DFT results

compound  symmetry  system  method  remark  E_surf [J/m²]
scandium copper oxide Sc6Cu2O  #14  (100) surface  r²SCAN  -  1.6
intermetallic ScAu4(001)  #87  8.1 Å thin film  r²SCAN+SOC  -  1.5
yttrium scandium nitride YSc2N3  #129  (001) surface, 13.8 Å thin film  HSE06  -  0.8
intermetallic Cu7Al6(10-11)  #166  4.1 Å thin film  r²SCAN+D3(BJ)  -  1.7
Heusler Co2FeGa(111)  -  -  r²SCAN  -  2.6
As7 In32 Os1 P24(011)  #3  -  r²SCAN+rVV10  -  0.8
zinc beryllium oxide ZnBeO2  #122  (101) surface, terminated by a half-occupied layer of O over Zn  r²SCAN  -  1.8
lithium strontium nickel nitride Li3Sr3Ni4N4  #71  (101) surface, spin polarization neglected  LDA  -  1.0
strontium titanium niobium oxide Sr4TiNb3O12  #229  (210) surface  r²SCAN  -  1.5
lanthanum rhodium carbide La3RhC4  #71  (015) surface  r²SCAN+rVV10  perhaps lowered by a distortion  1.0
ErIrGe2  Immm  (001) surface, ending in half a plane of Er over 2 Ge  r²SCAN  -  1.3
scandium silver telluride ScAgTe2  #164  (10-10) surface, 10.8 Å thin film  HISS+SOC  doubtful: it includes the strain energy of another functional's geometry  0.5
monoclinic celsian BaAl2Si2O8(11-1)  -  terminated by AlSi over 2 O  r²SCAN  -  1.2
O1 Se1 Zn2(101)  #122  -  r²SCAN  -  0.7
LaAg2SnGe  I4mm  (100) surface, 6.6 Å film  PET-OMAD-S (machine-learned potential)  -  1.0
intermetallic HfTi2Ni2(20-3)  #12  spin polarization neglected  r²SCAN  -  2.1
intermetallic Sc4Pd2AuZn(10-11)  #166  terminated by a half-occupied layer of Zn over Sc  r²SCAN  -  1.4
intermetallic Ta2NbOs(211)  #225  -  r²SCAN  -  3.2
zinc molybdenum nitride ZnMoN2  #186  (10-13) surface  r²SCAN  may be polar  2.2
intermetallic In2Au2Sn(010)  #11  4.7 Å thin film  HSE06  doubtful: it includes the strain energy of another functional's geometry  0.6
barium scandium oxide BaScO3  #221  (110) surface, terminated by a half-occupied layer of O over BaScO  r²SCAN  -  0.9
LuBN2  P21  (10-1) surface  r²SCAN  -  1.6
intermetallic Y3PdAg2(110)  #123  10.0 Å thin film  PBEsol  -  1.1
gold bismuth antimonide Au5Bi2Sb4  #164  (01-13) surface  r²SCAN+D4  perhaps lowered by a distortion  0.6
zinc zirconium germanide Zn2ZrGe2  #63  (100) surface, 7.6 Å thin film  PBEsol  -  1.4
Bi1 Mn1 O5 P1(010)  #14  terminated by O over O  r²SCAN+U  -  0.8
Sc4ZrN5  I4/mmm  (110) surface  r²SCAN  -  1.4
intermetallic BaPt3Au2(0001)  #191  terminated by a half-occupied layer of BaAu2 over 3 Pt  r²SCAN  -  1.4
As1 P3 Sn2 Zn2(001)  #5  -  r²SCAN  -  0.8
C5H10ErNO8  P21  (101) surface, ending in O (out of NO2) over 2 O (out of C2H5O2), half a plane of H, C, C2H5 (out of C2H5O2), NO (out of NO2) and 2 O  r²SCAN+rVV10  -  0.4
cesium gold bromide Cs3Au2Br11  #14  (010) surface, terminated by Br over Cs  r²SCAN+rVV10  -  0.3
calcium scandium copper germanide CaScCu2Ge2  #164  (11-20) surface, 6.3 Å thin film  PBEsol  -  1.5